First-principles data

| formula | symmetry | functional | result |
|---|---|---|---|
| AlN | P4<sub>2</sub>/mnm | DFT (PBEsol) | unit cell volume 87.13 Å³; number of formula units Z 4 |
| ordered PbZr<sub>0.5</sub>Ti<sub>0.5</sub>O<sub>3</sub> | Pmm2 | DFT (PBE) | volume of the conventional unit cell 144.2 Å³; number of atoms in the cell 10 |
| Al<sub>2</sub>MgCa | Fm-3m | DFT (r2SCAN) | unit cell volume 345.8 Å³; number of atoms in the cell 16 |
| Be4Mg2SeTe5 | Cm | DFT (PBEsol) | volume of the unit cell (24 atoms) 589.0 Å³ |
| Nb2SiTe4 | P-1 | r²SCAN+D4 | cell volume (14 atoms) 365.7 Å³ |
| CdPb<sub>4</sub>STe<sub>4</sub> | R3m | r²SCAN+rVV10 | unit cell volume (hexagonal axes, 30 atoms) 931.5 Å³ |
| SiZr<sub>3</sub>SnO<sub>10</sub> | R3m | DFT (r2SCAN) | cell volume V (hexagonal axes) 467.2 Å³; number of atoms in the cell 45; volume per atom 10.38 Å³ |
| ZrSe<sub>5</sub> | Cmcm | rVV10 | cell volume (Z = 4) 650.9 Å³; volume per atom 27.12 Å³ |